Fr2CuBrCl6 (space group I4/mmm) by HSE06 hybrid DFT → calculated electronic band gap 1.42 eV